DFT results

Compound & Symmetry & Method & Result \\
\hline
SrMn2(P2O7)2 & #2 & r²SCAN+U & S_vib at 50 K 23 J/(mol K); S_vib at 100 K 86 J/(mol K); S_vib at 200 K 223 J/(mol K); S_vib at 298 K 342 J/(mol K); S_vib at 600 K 620 J/(mol K); S_vib at 1000 K 861 J/(mol K) \\
Ag2AuS2 & #139 & r²SCAN+rVV10 & convex hull distance ΔE_hull 35 meV atom⁻¹; cohesive energy 3.34 eV/atom; electronic density of states at the Fermi level N(E_F) 0.20 per eV per atom; unrenormalised electronic heat capacity coefficient 2.40 mJ/(mol K²); mass density 7.85 g/cm³; energy of formation including the spin-orbit interaction -0.072 eV/atom \\